Calculated properties

Sr4ZnTl (space group P4/mmm); SG4; mean atomic volume: 38 Å3/atom
MgMoB₄ (space group P6/mmm, hexagonal); r²SCAN; D(E_F): 0.16 per eV per atom
Sc₄Cr₂Ga₃C₃ (space group C2/c, monoclinic); r²SCAN; mean Bader basin volume V_Bader of Sc: 10.4 Å3; mean Bader basin volume V_Bader of Cr: 10.8 Å3; mean Bader basin volume V_Bader of Ga: 22.7 Å3; mean Bader basin volume V_Bader of C: 13.9 Å3
YAgTe₂ (space group P4̄2₁m, tetragonal), Yᵢ; r2SCAN+rVV10 with HSE06 band edges (remark: further charges may be stable); zero-phonon line (ZPL) for hole capture at q = +2: 0.87 eV; E_rel (h⁺ capture at q = +2): 0.24 eV; average phonon energy ⟨ħω⟩ for hole trapping at a defect of charge +2: 17 meV; Huang–Rhys factor (lower bound) for hole capture in the +2 charge state: 14.4; classical activation barrier to radiationless hole capture at a centre of charge +2: 0.40 eV; luminescence band maximum for radiative capture of a hole by the defect with charge +2: 0.62 eV